{"compound": "Ama2 Sr2SnS4(100) on R-3m CaCN2(01-12)", "method": "r²SCAN+rVV10", "work of interfacial separation [J/m2]": 0.52, "shortest film–substrate distance [Å]": 2.60, "interface dipole [eV]": -0.20}
{"compound": "ThRh₃ (100)/Ti₅Si₄ (001)", "method": "r²SCAN+rVV10", "work of interfacial separation [J/m2]": 5.33, "shortest film–substrate distance [Å]": 2.33, "ΔΦ (ThRh₃ relative to Ti₅Si₄) [eV]": 1.21}
{"compound": "V(110) on LaScO3(100) (orthorhombic perovskite structure)", "method": "r²SCAN+rVV10", "remark": "this method failed a lab check: a work of adhesion's change between two substrates", "work of separation (WoS) [J/m2]": 2.46, "effective work of adhesion min(W_sep, 2γ_metal) [J/m2]": 2.46, "contact angle (CA) [°]": 99}
{"compound": "P-62m Pd2Ge(10-10) on Fm-3m SrS(100)", "method": "r²SCAN+rVV10", "remark": "this method failed a lab check: work of separation", "work of interfacial separation [J/m2]": 0.91}
{"compound": "iron platinum (100)/t-HfO₂ (001), lattice match 2", "method": "r²SCAN+rVV10", "remark": "this method failed a lab check: work of separation", "work of interfacial separation [J/m2]": 1.31}
{"compound": "gallium phosphide (110)/hafnium silicate (110)", "method": "r²SCAN+rVV10", "work of interfacial separation [J/m2]": 0.439, "shortest film–substrate distance [Å]": 2.03, "interface dipole [eV]": 0.841}
{"compound": "hexagonal cadmium selenide (101̄0)/cubic gallium nitride (100)", "method": "r²SCAN+rVV10", "work of interfacial separation [J/m2]": 1.69, "shortest film–substrate distance [Å]": 2.16, "interface dipole [eV]": 1.28}
{"compound": "Ru(0001) on LiGaO2(010) (β-NaFeO2 structure)", "method": "r²SCAN+rVV10", "remark": "this method failed a lab check: a work of adhesion's change between two substrates", "work of separation (WoS) [J/m2]": 1.73, "effective work of adhesion min(W_sep, 2γ_metal) [J/m2]": 1.73, "contact angle (CA) [°]": 118}
{"compound": "Fd-3m YNi2(111) on R-3 Zn2SiO4(21-31)", "method": "r²SCAN+rVV10", "remark": "this method failed a lab check: work of separation", "work of interfacial separation [J/m2]": 3.35}
{"compound": "Ru(0001) on Cu2O(111) (cuprite structure)", "method": "r²SCAN+rVV10", "remark": "this method failed its lab check", "work of separation (WoS) [J/m2]": 2.43, "effective work of adhesion min(W_sep, 2γ_metal) [J/m2]": 2.43, "contact angle (CA) [°]": 104}
{"compound": "OsAl₂ (001)/ferroelectric orthorhombic hafnium oxide (100)", "method": "r²SCAN+rVV10", "work of interfacial separation [J/m2]": 2.26, "shortest film–substrate distance [Å]": 1.79, "interface dipole [eV]": -1.33}
{"compound": "hexagonal yttrium disilicide (101̄0)/zirconium (0001)", "method": "r²SCAN+rVV10", "work of interfacial separation [J/m2]": 3.47, "shortest film–substrate distance [Å]": 2.62, "ΔΦ (YSi₂ relative to Zr) [eV]": 0.21}
{"compound": "P6/mmm TaB2(10-11) on P63/mmc Hf2S(0001)", "method": "r²SCAN+rVV10", "work of interfacial separation [J/m2]": 4.40, "shortest film–substrate distance [Å]": 2.38, "ΔΦ (TaB₂ relative to Hf₂S) [eV]": 0.00827}
{"compound": "palladium (001)/barium oxide (001)", "method": "r²SCAN+rVV10", "remark": "this method failed a lab check: a work of adhesion's change between two substrates", "work of separation (WoS) [J/m2]": 1.26, "effective work of adhesion min(W_sep, 2γ_metal) [J/m2]": 1.26, "contact angle (CA) [°]": 114}
{"compound": "aluminum (100)/NbGa₃ (001)", "method": "r²SCAN+rVV10", "work of interfacial separation [J/m2]": 2.82, "shortest film–substrate distance [Å]": 2.58, "ΔΦ (Al relative to NbGa₃) [eV]": 0.00446}
{"compound": "magnesium antimonide (011̄1)/tin dioxide (101), lattice match 4", "method": "r²SCAN+rVV10", "work of interfacial separation [J/m2]": 2.25, "shortest film–substrate distance [Å]": 1.93, "interface dipole [eV]": 0.140}